Ba2AuZn7 (P-4m2, tetragonal) by r2SCAN meta-GGA => ⟨q_Bader⟩(Ba) 1.25 e, ⟨q_Bader⟩(Au) -0.91 e, ⟨q_Bader⟩(Zn) -0.23 e
C10H8Cl3NOS (P-1, triclinic) by r²SCAN+rVV10 => ⟨q_Bader⟩(C) 0.23 e, ⟨q_Bader⟩(H) 0.09 e, ⟨q_Bader⟩(O) -1.24 e, ⟨q_Bader⟩(N) -1.27 e, ⟨q_Bader⟩(S) 0.07 e, ⟨q_Bader⟩(Cl) -0.18 e
LaSc2S3 (P-3m1, trigonal) by r2SCAN meta-GGA => ⟨q_Bader⟩(La) 1.36 e, ⟨q_Bader⟩(Sc) 1.68 e, ⟨q_Bader⟩(S) -1.57 e
Ti2Au8Zn (C2/m, monoclinic) by r2SCAN meta-GGA => ⟨q_Bader⟩(Ti) 1.62 e, ⟨q_Bader⟩(Au) -0.49 e, ⟨q_Bader⟩(Zn) 0.67 e
Ca2Ni3CuSn4 (P-4m2, tetragonal) by r2SCAN meta-GGA => ⟨q_Bader⟩(Ca) 1.42 e, ⟨q_Bader⟩(Ni) -0.62 e, ⟨q_Bader⟩(Cu) -0.36 e, ⟨q_Bader⟩(Sn) -0.15 e
Sc5Ru4Sn (P4/mmm, tetragonal) by r2SCAN meta-GGA => ⟨q_Bader⟩(Sc) 1.47 e, ⟨q_Bader⟩(Ru) -1.58 e, ⟨q_Bader⟩(Sn) -1.02 e
Rb2AsCl5 (I4mm, tetragonal) by r²SCAN+rVV10 => ⟨q_Bader⟩(Rb) 0.87 e, ⟨q_Bader⟩(As) 1.33 e, ⟨q_Bader⟩(Cl) -0.62 e
Sr4Ag3Au (Pmm2, orthorhombic) by r2SCAN meta-GGA => ⟨q_Bader⟩(Sr) 1.30 e, ⟨q_Bader⟩(Ag) -1.23 e, ⟨q_Bader⟩(Au) -1.52 e